Calculated properties

DFT-r2SCAN run on monoclinic HoNaP2O7 in P21/c finished: average on-site IFC (Na) = 39 N/m, average on-site IFC (Ho) = 260 N/m, average on-site IFC (P) = 1038 N/m, average on-site IFC (O) = 361 N/m
r2SCAN+rVV10 run on monoclinic palladium selenite in C2/m finished: average on-site IFC (Pd) = 332 N/m, average on-site IFC (Se) = 496 N/m, average on-site IFC (O) = 248 N/m
DFT-r2SCAN run on In2O3 in Pbca finished: average on-site IFC (In) = 255 N/m, average on-site IFC (O) = 185 N/m
r2SCAN+U run on triclinic SnNiF4 in P-1 finished: average on-site IFC (Ni) = 222 N/m, average on-site IFC (Sn) = 131 N/m, average on-site IFC (F) = 98 N/m